DFT results

TeSe5 (C2) was studied in r2SCAN+D3(BJ), where its cell volume equals 339.2 Å³, its number of atoms in the cell equals 12 and its volume per atom equals 28.26 Å³. Within hybrid DFT (HSE06), inverse Heusler Mn2RuSn (F-43m) is found to have a cell volume (Z = 4) of 256.4 Å³.